## B2 CoAl
EAM (force field) results
cell volume: 26.15 Å³
number of atoms in the cell: 2

## HfOS in P4/nmm, no. 129
PET-OMat-S+D3(BJ) (machine-learned potential) results
volume of the unit cell: 79.38 Å³
number of formula units Z: 2
volume per atom: 13.23 Å³

## Ir6NiGa5 intermetallic in Immm, no. 71
PET-OMat-S (machine-learned potential) results
unit cell volume: 335.9 Å³
number of formula units Z: 2

## Pb2BeSn2Te5 (lead beryllium tin telluride) in P4mm, no. 99
PET-MAD-S 1.6 (machine-learned potential) results
volume of the unit cell (10 atoms): 305.2 Å³
volume per atom: 30.52 Å³